* Mg16O15 (Pmmm, #47): r²SCAN unit cell volume (31 atoms) 340.4 Å³
* RuScMg2O6 (R3, #146): r²SCAN unit cell volume (hexagonal axes, Z = 3) 322.2 Å³
* copper gallium diselenide (R-3m, #166): HSE unit cell volume (hexagonal axes) 274.9 Å³, number of atoms in the cell 12, volume per atom 22.91 Å³
* Ga3Bi3Al2O12 (R3): GGA-PBE unit cell volume (hexagonal axes) 813.0 Å³, number of atoms in the cell 60, volume per atom 13.55 Å³
* Mo2HfN (P4/nmm, #129): HSE unit cell volume 109.1 Å³, number of atoms in the cell 8
* NaCl-type zinc telluride: SevenNet-l3i5 (machine-learned potential) unit cell volume 192.2 Å³, number of atoms in the cell 8
* Pd2SrAs2 (P4/mmm, #123): r2SCAN+rVV10 unit cell volume (5 atoms) 99.40 Å³, volume per atom 19.88 Å³
* Tl15Na4Te20 (I4, #79): r2SCAN+rVV10 unit cell volume (78 atoms) 2544 Å³
* FeFr2F6 (I4/mmm, #139): r2SCAN+U unit cell volume (Z = 2) 385.4 Å³
* GaAuF4 (Cmmm, #65): PBE+D3(BJ) unit cell volume (12 atoms) 183.2 Å³
* Ni8Y3Ge8 (C2/m, #12): r²SCAN unit cell volume 578.0 Å³, number of formula units Z 2
* CuAu-ordered Ga2AsSb (P-4m2): r²SCAN unit cell volume (4 atoms) 102.9 Å³, volume per atom 25.72 Å³
* Mg2HgZnSe4 (I-42m): r²SCAN unit cell volume 417.0 Å³, number of formula units Z 2
* CaSrSb (I4/mmm, #139): vdW-DF-C09 unit cell volume (Z = 4) 399.1 Å³, volume per atom 33.26 Å³
* NpU3Tl2O12 (R-3m, #166): r²SCAN unit cell volume (hexagonal axes, Z = 3) 1082 Å³
* K2GaAlO4 (I-4): r²SCAN unit cell volume 235.4 Å³, number of formula units Z 2
* strontium disilicide (R-3m, #166): GGA-PBEsol unit cell volume (hexagonal axes, Z = 3) 219.2 Å³, volume per atom 24.35 Å³
* CaRbAt3 (P63/mmc, #194): AM05+SOC unit cell volume 503.3 Å³, number of formula units Z 2
* KCuGaF6 (P4mm): r²SCAN unit cell volume (9 atoms) 124.2 Å³
* cubic strontium nickel tungstate: PET-OMat-S (machine-learned potential) unit cell volume 512.8 Å³, number of formula units Z 4
* CuLaMg2 (F-43m, #216): r²SCAN unit cell volume (Z = 4) 364.4 Å³, volume per atom 22.78 Å³
* Ag2Tl2GeTe4 (P2/c, #13): vdW-DF-cx unit cell volume 530.5 Å³, number of atoms in the cell 18, volume per atom 29.47 Å³
* PbCuAsO4 (P-1): r2SCAN+rVV10 unit cell volume (14 atoms) 205.8 Å³, volume per atom 14.70 Å³
* InTi5 (Cmmm, #65): r²SCAN unit cell volume 216.2 Å³, number of formula units Z 2